amorphous Ge50Si8Se42 (at.%) was studied in r2SCAN with HSE06's shift (remark: a learned potential made the glass), where its n at 1550 nm equals 3.774.
SrCa2CdF8 (#47) was studied in DFT (r2SCAN), where its n-type DOS effective mass equals 0.67 m₀, its effective density of states in the conduction band at 300 K equals 1.4e+19 cm^-3, its energy distance from the lowest conduction band to the next equals 2.60 eV, its effective hole mass equals 6.0 m₀, its effective hole mass for density of states calculations equals 7.6 m₀ and its VB effective density of states at 300 K equals 5.2e+20 cm^-3.
TiNb (P21/m) was studied in DFT (r2SCAN), where its occupation n_3d per Ti atom equals 2.8, its band center ε_3d − EF of occupied Ti states equals -1.17 eV, its occupation n_4d per Nb atom equals 4.5 and its band center ε_4d − EF of occupied Nb states equals -1.55 eV.
Within DFT (r2SCAN), LaPd6Si3 (P-6m2) is found to have a density of 8.72 g/cm3, a decomposition energy ΔEd (compound minus competing phases) of 121 meV atom⁻¹, a cohesion energy of 4.95 eV/atom and a DOS at EF of 0.43 per eV per atom.